Computed values

Q: What does DFT (r2SCAN) give for B3Ni5 in Cmcm, No. 63?
A: The total spin moment per formula unit is 0.00 μB.

Task: estimate the DFT (r2SCAN) result for ILaSiTh in P3m1, No. 156 (remark: the magnetic order is undecided).
Answer: total spin moment 0.0 μB/formula unit

Q: What does r²SCAN+rVV10 give for BaLa3Te4 in R-3m, No. 166?
A: The magnetic moment is 0.00 μB per formula unit.

Q: What does hybrid DFT (HSE06) give for Na2CO3 in P-62m?
A: The total magnetic moment per formula unit is 0.00 μB.

Q: What does HISS give for EuGaNi2 in P6_3/mmc, No. 194 (remark: another spin order may be lower)?
A: The total magnetic moment is 7.33 μB/formula unit.

Q: What does DFT (PBE) give for PtReS6Sn in P3m1, No. 156 (remark: another spin order may be lower)?
A: The total magnetic moment per formula unit is 0.85 μB.

Q: What does r²SCAN+rVV10 give for Cu2HgSiTe4 in Pmm2, No. 25?
A: The total spin moment per formula unit is 0.00 μB.

Q: What does DFT (r2SCAN) give for MgN2Ti in Pnma, No. 62?
A: The net moment is 0.00 μB/formula unit.

Task: estimate the DFT (PBE) result for TiCoCuSb in I41/amd (remark: another spin order may be lower).
Answer: net magnetic moment 1.06 μB per formula unit

Q: What does DFT (r2SCAN) give for Bi10F6Si in P-1, No. 2?
A: The magnetic moment is 0.00 μB/formula unit.

Task: estimate the DFT (PBEsol) result for Br2Cl4OsRb2 in I4/mmm, No. 139 (remark: another spin order may be lower).
Answer: magnetic moment 2.00 μB per formula unit

Task: estimate the DFT (PBEsol) result for Au5Fe2Si in Pbam, No. 55 (remark: not the ground state).
Answer: total spin moment per formula unit 5.86 μB